DFT results

PBEsol predicts that germanium replacing aluminum (next to 6 Al, 1 Co, 1 Cu and 3 Rh) in RhCoCu2Al6 [P3m1] (1 out of 18) has a substitution energy of 0.37 eV.

r2SCAN+rVV10 predicts that Zn5Te4S [Imm2] has a closest Zn–S contact distance of 2.34 Å and a closest Zn–Te contact distance of 2.61 Å.